## GdPt2Si2 (space group P4/nmm), partner: sapphire(0001), face: (1 0 0)
a learned potential, on a structure that it relaxed and DFT didn't results
Wad on sapphire(0001) (relaxed and evaluated with an ML potential, no DFT relaxation): 1.34 J m⁻²
MLIP wetting ratio on sapphire(0001) (MLIP-relaxed structure, no DFT relaxation): 0.40
MLFF interface energy on a sapphire(0001) substrate (structure relaxed by the MLFF only): 2.30 J m⁻²